DFT results

Within PBE, SnGeSiO6 [P2] is found to have a unit cell volume (9 atoms) of 158.9 Å³. Within BEEF-vdW, Ca3SiO [Imma] is found to have a volume of the unit cell of 425.9 Å³, a number of formula units Z of 4 and a volume per atom of 21.29 Å³. Within r2SCAN, SrCuSn3 [I4mm] is found to have a unit cell volume (10 atoms) of 259.0 Å³. ZrGeO4 [Cmmm] was studied in AM05, where its unit cell volume equals 135.8 Å³ and its number of formula units Z equals 2.